{"compound": "SnGeSi", "space_group": "No. 74", "system": "(010) slab, 4.2 Å film, hydrogen-capped", "method": "GAM", "surface electron affinity [eV]": 3.35}
{"compound": "CuCaN", "space_group": "No. 131", "system": "N-site S, in the growth that favours it most", "method": "r2SCAN with HSE06 band edges", "remark": "further charges may be stable", "ΔH_f (E_F = E_VBM + E_g/2) [eV]": 2.23}
{"compound": "L12 Pd3Pu", "method": "r2SCAN meta-GGA", "maximum sphere-projected spin moment [μ_B]": 4.62, "experimental value": "ordered moment 0.8 μB (for Pu)"}
{"compound": "Ti6Nb3Au", "space_group": "P21/m", "method": "r2SCAN meta-GGA", "total magnetic moment per atom [μB per atom]": 0.00}
{"compound": "GaZn4Ag3La2", "space_group": "No. 115", "method": "r2SCAN meta-GGA", "L* (CIELAB colour)": 82, "a* (CIELAB colour)": -1, "color parameter b*": 6, "CIELAB chroma": 6}
{"compound": "BaAg2Si2", "space_group": "P4/nmm", "method": "r2SCAN meta-GGA", "density of states at the Fermi level [per eV per atom]": 0.43}
{"compound": "Zn27O26S", "space_group": "F-43m", "method": "HSE06 hybrid DFT", "calculated band-gap energy [eV]": 2.20}
{"compound": "ZnAuRhSc", "space_group": "No. 119", "method": "r2SCAN meta-GGA", "principal EFG component V_zz at the Sc site [×10²¹ V/m²]": -1.13, "asymmetry parameter η of the Sc EFG tensor": 0.00, "abs(C_Q) for Sc [MHz]": 6.00, "highest-frequency Sc NQR line [MHz]": 1.28, "principal EFG component V_zz at the Rh site [×10²¹ V/m²]": 3.01, "asymmetry parameter η of the Rh EFG tensor": 0.00}
{"compound": "PtCo2", "space_group": "No. 8", "method": "r2SCAN meta-GGA", "magnitude of m_s(Co) with SOC [μ_B]": 2.07, "magnitude of m_s(Pt) with SOC [μ_B]": 0.38, "total spin mag. moment incl. SO coupling [μB per formula unit]": 4.23}
{"compound": "film of W(110) on HfO2(110) (polar orthorhombic hafnia structure)", "method": "r2SCAN+rVV10", "interfacial separation [angstrom]": 2.05}
{"compound": "cubic elpasolite GdNaCs2F6", "method": "r2SCAN meta-GGA", "Gd–F nearest-neighbor distance [angstrom]": 2.22, "Na–F nearest-neighbor distance [angstrom]": 2.33, "Cs–F nearest-neighbor distance [angstrom]": 3.21}
{"compound": "In2Pd5Y", "space_group": "No. 139", "method": "r2SCAN meta-GGA", "In 5p PDOS per atom integrated over occupied states": 2.1, "E_F-referenced center of mass of the occupied In 5p partial DOS [eV]": -3.85}
{"compound": "L10 GaMn", "method": "r2SCAN meta-GGA", "elastic constant C11 [GPa]": 193, "elastic constant C12 [GPa]": 50.6, "elastic constant C13 [GPa]": 66.3, "elastic constant C33 [GPa]": 156, "elastic constant C44 [GPa]": 83.0, "elastic constant C66 [GPa]": 65.2}
{"compound": "In2Zn2Ca", "space_group": "No. 139", "method": "r2SCAN meta-GGA", "width of the energy range where the principal components of Re ε differ in sign [eV]": 0.00, "average interband ε₂ between 800 and 2500 nm": 15}
{"compound": "K3PmTm2O6", "space_group": "C2/m", "method": "r2SCAN meta-GGA", "remark": "4f levels left out", "energy above hull (E_hull) [meV/atom]": 9, "theoretical density [g cm⁻³]": 6.02}
{"compound": "MnCu2Rb3Br8", "space_group": "No. 164", "method": "r2SCAN+U+rVV10", "abs(C_Q) for Mn [MHz]": 5.39, "highest-frequency Mn NQR line [MHz]": 1.62}